First-principles data

Y2ScP3 (P-3m1) by PBE -> E_form -1.60 eV atom⁻¹
AlBAs2 (P-4m2, No. 115) by LDA (VWN) -> theoretical energy gap 0.60 eV
aluminum tin telluride (AlSnTe2) (P4/mmm, No. 123) by PBEsol -> cell volume per atom 27.9 Å3/atom
ordered K0.5Li0.5SbO3 (P-31m, No. 162) by an optimally tuned hybrid with spin-orbit coupling -> theoretical energy gap 6.34 eV